compound & space group & method & result \\
\hline
Tl2PaI4Br2 & C2/m, #12 & r²SCAN+rVV10 & formation energy relative to the convex hull 24 meV/atom; E_coh per atom 3.37 eV atom⁻¹; density 6.05 g/cm³; formation energy per atom including spin-orbit coupling -1.059 eV atom⁻¹ \\
CsCl3 & Pnma & r²SCAN+rVV10 & formation energy relative to the convex hull 0.0 meV/atom; E_coh per atom 2.51 eV atom⁻¹; density 3.04 g/cm³ \\
CsK4AuAs2 & P63/mmc, #194 & r²SCAN+rVV10 & formation energy relative to the convex hull 9 meV/atom; E_coh per atom 2.35 eV atom⁻¹; density 3.77 g/cm³; formation energy per atom including spin-orbit coupling -0.549 eV atom⁻¹ \\
Gd5O4(TeO3)2Cl3 & C2/m, #12 & r²SCAN & formation energy relative to the convex hull 0.0 meV/atom; E_coh per atom 5.70 eV atom⁻¹; density 6.26 g/cm³; formation energy per atom including spin-orbit coupling -2.845 eV atom⁻¹ \\
KGdSiS4 & P21 & r²SCAN+rVV10 & formation energy relative to the convex hull 0.0 meV/atom; E_coh per atom 4.84 eV atom⁻¹; density 3.43 g/cm³ \\
KAgPuS3 & P21/m, #11 & r²SCAN+rVV10 & formation energy relative to the convex hull 38 meV/atom; E_coh per atom 4.20 eV atom⁻¹; density 5.32 g/cm³; formation energy per atom including spin-orbit coupling -1.375 eV atom⁻¹ \\
RbTlCdBr6 & P312 & r²SCAN+rVV10 & formation energy relative to the convex hull 31 meV/atom; E_coh per atom 2.53 eV atom⁻¹; density 4.52 g/cm³; formation energy per atom including spin-orbit coupling -1.031 eV atom⁻¹ \\
ScSnMoO6 & P42nm & r²SCAN+U & formation energy relative to the convex hull 28 meV/atom; density 5.57 g/cm³; formation energy per atom including spin-orbit coupling -2.507 eV atom⁻¹ \\